| Formula | Symmetry | Method | Computed smallest direct gap [eV] |
|---|---|---|---|
| Zn3STe2 | P3m1 | GW (G0W0@PBE) | 0.972 |